Calculated properties

[r2SCAN+U] Ba3Mn2MoO9 (P-3m1): O 2p electron count per atom (filled states) = 5.1, occupied O 2p band center relative to the Fermi level = -3.26 eV
[HSE06 with spin–orbit coupling] LiN3 (C2/m), valence-band holes: thermopower S with 1e+18 carriers/cm³ at room temperature = 640 μV K⁻¹, thermopower S with 1e+19 carriers/cm³ at room temperature = 442 μV K⁻¹, thermopower S with 1e+20 carriers/cm³ at room temperature = 247 μV K⁻¹, thermopower S with 1e+21 carriers/cm³ at room temperature = 89 μV K⁻¹